Calculated properties

ScCuTe2 (P3m1, #156), temperature: 900, bands: hse06, carriers: electrons, doping: 19; AMSET without the carriers' screening of phonons (r²SCAN's bands fitted to HSE06's, with spin-orbit coupling); mobility of electrons at 900 K by AMSET: 11 cm²/(V s); mobility of electrons at 900 K by AMSET along the second-best axis: 15 cm²/(V s); share of polar phonons in the pure crystal's scattering of electrons at 900 K: 91 %; rate at which polar phonons scatter electrons in the pure crystal at 900 K: 172.2 per ps; mobility with 10¹⁹ electrons per cm³ at 900 K by AMSET: 11 cm²/(V s); conductivity with 10¹⁹ electrons per cm³ at 900 K by AMSET: 19 S/cm